{"formula": "CaLaNiIr", "sg": "Amm2", "xc": "r²SCAN", "formation energy relative to the convex hull [meV/atom]": 35, "cohesive energy (E_coh) [eV atom⁻¹]": 4.88, "total DOS at the Fermi energy [per eV per atom]": 0.40, "γ_bare [mJ/(mol K²)]": 3.76, "mass per unit volume [g/cc]": 7.75, "formation energy E_f calculated with spin–orbit coupling (SOC) [eV atom⁻¹]": -0.418}
{"formula": "Sc5Bi3S", "sg": "P6_3/mcm, no. 193", "xc": "r²SCAN", "formation energy relative to the convex hull [meV/atom]": 18, "cohesive energy (E_coh) [eV atom⁻¹]": 4.38, "total DOS at the Fermi energy [per eV per atom]": 0.67, "γ_bare [mJ/(mol K²)]": 14.22, "mass per unit volume [g/cc]": 7.24, "formation energy E_f calculated with spin–orbit coupling (SOC) [eV atom⁻¹]": -1.023}